Simulation summary

At the r²SCAN+U level, Fe5NbP6O24 [P1, No. 1] shows an energy above the hull (EAH) of 26 meV atom⁻¹ and a volumetric mass density of 3.52 g/cm^3.